DFT results

r²SCAN gives NpTa3O10 [Fddd] an electron mass (along a) of 29 m_e.

r2SCAN+rVV10 predicts that K2PdTeS [Imm2] has an electron mass (along a) of 0.32 m_e, an electron mass (along c) of 0.45 m_e and an electron mass (along b) of 15 m_e.

r2SCAN+rVV10 gives Cs2SrYbSb2 [P-4m2] an electron mass (in the ab plane) of 0.28 m_e and an electron mass (along c) of 0.56 m_e.

r2SCAN+rVV10 predicts that K2Ag2PaSe4 [C2/m] has an electron mass (at 6° from c) of 2.6 m_e, an electron mass (along b) of 3.7 m_e and an electron mass (at 6° from the normal to the bc plane) of 16 m_e.

r²SCAN gives Ac2HfO2N2 [I4/mmm] an electron mass (in the ab plane) of 0.47 m_e and an electron mass (along c) of 0.52 m_e.

r2SCAN+rVV10 gives NiAl2Se4 [R-3m] an electron mass (in the ab plane) of 1.4 m_e.

r2SCAN+rVV10 predicts that SrCdGeCl6 [P42nm] has an electron mass (in the ab plane) of 0.57 m_e.

r²SCAN predicts that BaSrTaN3 [C2/c] has an electron mass (at 14° from [101]) of 0.51 m_e, an electron mass (along b) of 0.73 m_e and an electron mass (at 11° from [10−1]) of 0.75 m_e.

r²SCAN gives Cd2Si2AsP3 [C2] an electron mass (at 2° from c) of 0.30 m_e, an electron mass (along b) of 0.30 m_e and an electron mass (at 2° from the normal to the bc plane) of 0.64 m_e.

r²SCAN predicts that NaH3F4 [R-3c] has an electron mass (in the ab plane) of 0.58 m_e and an electron mass (along c) of 0.64 m_e.

r²SCAN predicts that AgGaO2 [R3m] has an electron mass (in the ab plane) of 0.28 m_e and an electron mass (along c) of 0.21 m_e.

r²SCAN predicts that Rb2CoPu3O12 [R-3m] has an electron mass (in the ab plane) of 2.4 m_e and an electron mass (along c) of 1.2 m_e.

r2SCAN+U predicts that Y2MgVO6 [P21/c] has an electron mass (at 7° from c) of 11 m_e and an electron mass (at 7° from the normal to the bc plane) of 27 m_e.

r²SCAN gives Bi14Mo5O36 [C2] an electron mass (along b) of 6.2 m_e, an electron mass (at 9° from the normal to the ab plane) of 7.1 m_e and an electron mass (at 9° from a) of 12 m_e.

r2SCAN+rVV10 gives TlPSe2S [Immm] an electron mass (along a) of 0.47 m_e, an electron mass (along c) of 0.88 m_e and an electron mass (along b) of 2.1 m_e.

r2SCAN+U gives Ce2BrCl5 [Pm] an electron mass (along b) of 30 m_e.

r2SCAN+rVV10 gives CsNdSnS4 [P21/m] an electron mass (along b) of 0.45 m_e, an electron mass (along a) of 0.70 m_e and an electron mass (normal to the ab plane) of 24 m_e.

r2SCAN+rVV10 predicts that Na2Tl3I3Br2 [I4/mmm] has an electron mass (in the ab plane) of 0.29 m_e.

r²SCAN predicts that CdZnGe2P4 [I-4] has an electron mass (in the ab plane) of 0.26 m_e and an electron mass (along c) of 0.28 m_e.

r2SCAN+rVV10 gives Cs2ReO2Cl4 [I4/mmm] an electron mass (in the ab plane) of 9.7 m_e.

r2SCAN+rVV10 predicts that PtGa2Br8 [C2/m] has an electron mass (along b) of 2.1 m_e and an electron mass (at 9° from [101]) of 14 m_e.

r2SCAN+rVV10 predicts that K3SmAc2Te6 [C2/m] has an electron mass (along b) of 0.42 m_e, an electron mass (at 29° from the normal to the ab plane) of 0.49 m_e and an electron mass (at 7° from [10−1]) of 0.69 m_e.

r2SCAN+rVV10 predicts that CdGa2Po4 [I-4] has an electron mass (in the ab plane) of 0.044 m_e and an electron mass (along c) of 0.11 m_e.

r2SCAN+rVV10 predicts that Cs2PaSe3 [C2/m] has an electron mass (at 5° from a) of 6.8 m_e, an electron mass (at 5° from the normal to the ab plane) of 8.3 m_e and an electron mass (along b) of 15 m_e.

r²SCAN predicts that LiBiCu2O4 [P4/nmm] has an electron mass (in the ab plane) of 2.1 m_e and an electron mass (along c) of 2.2 m_e.

r2SCAN+U+rVV10 gives CsLiVCl6 [P312] an electron mass (in the ab plane) of 16 m_e and an electron mass (along c) of 21 m_e.

r2SCAN+rVV10 predicts that C12H16CaCl2N4O4 [C2/c] has an electron mass (along c) of 7.1 m_e and an electron mass (along b) of 18 m_e.

r²SCAN gives SrRuO3 [C2/m] an electron mass (at 19° from [101]) of 1.6 m_e, an electron mass (along b) of 4.0 m_e and an electron mass (at 14° from [10−1]) of 16 m_e.

r²SCAN predicts that FrRb2Au3 [P4/mmm] has an electron mass (in the ab plane) of 0.23 m_e and an electron mass (along c) of 0.33 m_e.

r2SCAN+rVV10 gives TlICl4 [Fddd] an electron mass (along c) of 0.39 m_e, an electron mass (along a) of 1.0 m_e and an electron mass (along b) of 4.7 m_e.

r2SCAN+rVV10 predicts that Na2Sr3US6 [C2/m] has an electron mass (at 19° from the normal to the ab plane) of 6.1 m_e, an electron mass (at 19° from a) of 10 m_e and an electron mass (along b) of 24 m_e.

r2SCAN+U gives RbFe(SO4)2 [C2/m] an electron mass (along a) of 15 m_e and an electron mass (along b) of 36 m_e.